{"formula": "tetragonal HfTi₂Sn", "sg": "P4/mmm", "xc": "r2SCAN meta-GGA", "hyperbolic bandwidth [eV]": 0.00, "absorptive part ε2 of the interband dielectric function averaged from 800 to 2500 nm": 33}
{"formula": "orthorhombic Hf₂NiRh₅", "sg": "Pbam", "xc": "r2SCAN meta-GGA", "hyperbolic bandwidth [eV]": 0.00, "absorptive part ε2 of the interband dielectric function averaged from 800 to 2500 nm": 44}
{"formula": "monoclinic NiPt₃B₂", "sg": "C2/m", "xc": "r2SCAN meta-GGA", "hyperbolic bandwidth [eV]": 0.00, "absorptive part ε2 of the interband dielectric function averaged from 800 to 2500 nm": 27}
{"formula": "orthorhombic Sr₂AgAu", "sg": "Pmc2₁", "xc": "r2SCAN meta-GGA", "hyperbolic bandwidth [eV]": 0.00, "absorptive part ε2 of the interband dielectric function averaged from 800 to 2500 nm": 32}
{"formula": "monoclinic Y₆Te₃Se₂S", "sg": "C2/m", "xc": "r²SCAN+rVV10", "hyperbolic bandwidth [eV]": 0.00, "absorptive part ε2 of the interband dielectric function averaged from 800 to 2500 nm": 22}
{"formula": "NaAgF5", "sg": "C2/c", "xc": "r2SCAN meta-GGA", "hyperbolic bandwidth [eV]": 3.10, "absorptive part ε2 of the interband dielectric function averaged from 800 to 2500 nm": 0.13}
{"formula": "SrCuGa3", "sg": "Cmcm", "xc": "r2SCAN meta-GGA", "hyperbolic bandwidth [eV]": 0.00, "absorptive part ε2 of the interband dielectric function averaged from 800 to 2500 nm": 30}
{"formula": "tetragonal Hf₃Si", "sg": "I4/mmm", "xc": "r2SCAN meta-GGA", "hyperbolic bandwidth [eV]": 0.00, "absorptive part ε2 of the interband dielectric function averaged from 800 to 2500 nm": 44}
{"formula": "orthorhombic La₂Ni₂Al", "sg": "Cmmm", "xc": "r2SCAN meta-GGA", "hyperbolic bandwidth [eV]": 0.00, "absorptive part ε2 of the interband dielectric function averaged from 800 to 2500 nm": 38}
{"formula": "tetragonal Sr₅ZnIn₄", "sg": "P4/mmm", "xc": "r2SCAN meta-GGA", "hyperbolic bandwidth [eV]": 0.00, "absorptive part ε2 of the interband dielectric function averaged from 800 to 2500 nm": 19}
{"formula": "orthorhombic La₂Ag₅Zn₅", "sg": "Pmmm", "xc": "r2SCAN meta-GGA", "hyperbolic bandwidth [eV]": 0.00, "absorptive part ε2 of the interband dielectric function averaged from 800 to 2500 nm": 46}
{"formula": "tetragonal Ba₂Pd₄Bi₃As", "sg": "P4̄m2", "xc": "r²SCAN+rVV10", "hyperbolic bandwidth [eV]": 0.00, "absorptive part ε2 of the interband dielectric function averaged from 800 to 2500 nm": 31}
{"formula": "orthorhombic La₃Pt₄Si₄", "sg": "Immm", "xc": "r2SCAN meta-GGA", "hyperbolic bandwidth [eV]": 0.00, "absorptive part ε2 of the interband dielectric function averaged from 800 to 2500 nm": 30}
{"formula": "orthorhombic Ni₂CuAl", "sg": "Cmmm", "xc": "r2SCAN meta-GGA", "hyperbolic bandwidth [eV]": 0.00, "absorptive part ε2 of the interband dielectric function averaged from 800 to 2500 nm": 32}
{"formula": "tetragonal ZrVRh₆", "sg": "P4/mmm", "xc": "r2SCAN meta-GGA", "hyperbolic bandwidth [eV]": 0.00, "absorptive part ε2 of the interband dielectric function averaged from 800 to 2500 nm": 54}
{"formula": "RuCuZnAl", "sg": "Pmmm", "xc": "r2SCAN meta-GGA", "hyperbolic bandwidth [eV]": 0.00, "absorptive part ε2 of the interband dielectric function averaged from 800 to 2500 nm": 22}
{"formula": "orthorhombic Ca₂Cu₃Ga₅", "sg": "Ibam", "xc": "r2SCAN meta-GGA", "hyperbolic bandwidth [eV]": 0.00, "absorptive part ε2 of the interband dielectric function averaged from 800 to 2500 nm": 32}
{"formula": "Y2Pd5Cu5", "sg": "Pmmm", "xc": "r2SCAN meta-GGA", "hyperbolic bandwidth [eV]": 0.00, "absorptive part ε2 of the interband dielectric function averaged from 800 to 2500 nm": 38}
{"formula": "orthorhombic TiPd₆In₅", "sg": "Cmmm", "xc": "r2SCAN meta-GGA", "hyperbolic bandwidth [eV]": 0.00, "absorptive part ε2 of the interband dielectric function averaged from 800 to 2500 nm": 42}
{"formula": "orthorhombic Y₄RhCu₃", "sg": "Pmm2", "xc": "r2SCAN meta-GGA", "hyperbolic bandwidth [eV]": 0.00, "absorptive part ε2 of the interband dielectric function averaged from 800 to 2500 nm": 40}
{"formula": "K8CaTe6", "sg": "I-42m", "xc": "r²SCAN+rVV10", "hyperbolic bandwidth [eV]": 1.53, "absorptive part ε2 of the interband dielectric function averaged from 800 to 2500 nm": 0.27}
{"formula": "rhombohedral Mg₂Rh₃Sn₂", "sg": "R3m", "xc": "r2SCAN meta-GGA", "hyperbolic bandwidth [eV]": 0.00, "absorptive part ε2 of the interband dielectric function averaged from 800 to 2500 nm": 24}
{"formula": "hexagonal CaPd₆In", "sg": "P6̄m2", "xc": "r2SCAN meta-GGA", "hyperbolic bandwidth [eV]": 0.00, "absorptive part ε2 of the interband dielectric function averaged from 800 to 2500 nm": 37}
{"formula": "hexagonal BaPtBi", "sg": "P6̄m2", "xc": "r²SCAN+rVV10", "hyperbolic bandwidth [eV]": 0.00, "absorptive part ε2 of the interband dielectric function averaged from 800 to 2500 nm": 10}
{"formula": "monoclinic Sr₂Pd₂Zn₃", "sg": "C2/m", "xc": "r2SCAN meta-GGA", "hyperbolic bandwidth [eV]": 0.00, "absorptive part ε2 of the interband dielectric function averaged from 800 to 2500 nm": 41}
{"formula": "orthorhombic TiCuZnIn", "sg": "Pmmm", "xc": "r2SCAN meta-GGA", "hyperbolic bandwidth [eV]": 0.00, "absorptive part ε2 of the interband dielectric function averaged from 800 to 2500 nm": 43}
{"formula": "orthorhombic Ca₃Zn₂Ga₃", "sg": "Cmcm", "xc": "r2SCAN meta-GGA", "hyperbolic bandwidth [eV]": 0.00, "absorptive part ε2 of the interband dielectric function averaged from 800 to 2500 nm": 29}
{"formula": "tetragonal Sr₂Au₄ZnSn₃", "sg": "P4̄m2", "xc": "r2SCAN meta-GGA", "hyperbolic bandwidth [eV]": 0.00, "absorptive part ε2 of the interband dielectric function averaged from 800 to 2500 nm": 27}
{"formula": "tetragonal CaAgAuSi₂", "sg": "I4̄m2", "xc": "r2SCAN meta-GGA", "hyperbolic bandwidth [eV]": 0.00, "absorptive part ε2 of the interband dielectric function averaged from 800 to 2500 nm": 16}
{"formula": "tetragonal Ta₂CoRh", "sg": "P4/mmm", "xc": "r2SCAN meta-GGA", "hyperbolic bandwidth [eV]": 0.00, "absorptive part ε2 of the interband dielectric function averaged from 800 to 2500 nm": 39}
{"formula": "Ca2Pd3Sb2", "sg": "C2/m", "xc": "r2SCAN meta-GGA", "hyperbolic bandwidth [eV]": 0.00, "absorptive part ε2 of the interband dielectric function averaged from 800 to 2500 nm": 24}
{"formula": "monoclinic La₄RuAg₂", "sg": "C2/m", "xc": "r2SCAN meta-GGA", "hyperbolic bandwidth [eV]": 0.00, "absorptive part ε2 of the interband dielectric function averaged from 800 to 2500 nm": 36}